Compound	Symmetry	Theory	Remark	Result
AlB4N5	Imm2, No. 44	DFT (r2SCAN)	without LO-TO splitting	highest-frequency Γ mode without LO–TO splitting 1163 cm-1
Pd2Pt3W	Cmmm, No. 65	DFT (r2SCAN)	-	reflectivity at 450 nm 66 %; reflectivity at 550 nm 68 %; reflectivity at 633 nm 65 %; reflectivity at 650 nm 64 %